* rhombohedral Cu3FeO12Ta3 (space group #148), temperature: 300: Boltzmann equation in the hybrid HSE06 mean relative phonon linewidth at 300 K (HSE06) 1.8 %, coherence fraction κC/κL at 300 K (HSE06, BTE) 6.89 %